[r2SCAN+U] Sr6FeIr2O12 [No. 12]: total magnetic moment per formula unit = 8.00 μB
[r2SCAN meta-GGA] Ra2LaOsO6 [No. 225] (remark: not the ground state): magnetic moment = 3.0 μB per formula unit